Calculations on a-Hf–Zr–Y–Si–O–N (20.5 at.% Hf, 7.6 at.% Zr, 5.7 at.% Y, 4.2 at.% Si, 40.4 at.% O and 21.7 at.% N) with r²SCAN+rVV10 (remark: a learned potential made the glass; this method failed its lab check; its conductivities tend to be low) yield an Allen–Feldman thermal conductivity κ$_{AF}$ at T = 100 K of 0.398 W m-1 K-1, an Allen–Feldman thermal conductivity κ$_{AF}$ at T = 150 K of 0.547 W m-1 K-1, an Allen–Feldman thermal conductivity κ$_{AF}$ at T = 200 K of 0.659 W m-1 K-1, an Allen–Feldman thermal conductivity κ$_{AF}$ at T = 250 K of 0.741 W m-1 K-1, an Allen–Feldman thermal conductivity κ$_{AF}$ at T = 400 K of 0.875 W m-1 K-1 and an Allen–Feldman thermal conductivity κ$_{AF}$ at T = 500 K of 0.916 W m-1 K-1.

Calculations on amorphous Sb17Ge5Se46Te32 with r²SCAN+rVV10 (remark: a learned potential made the glass; this method failed its lab check; its conductivities tend to be low) yield an Allen–Feldman thermal conductivity κ$_{AF}$ at T = 600 K of 0.144 W m-1 K-1.